Simulation summary

- triclinic TiGeMoS₄ (space group P-1): r2SCAN+rVV10 cell volume V (42 atoms) 791.3 Å³, volume per atom 18.84 Å³
- rhombohedral Cu₃Sn₂Pb (space group R32): PBEsol cell volume V (hexagonal axes) 681.9 Å³, number of atoms in the cell 36, volume per atom 18.94 Å³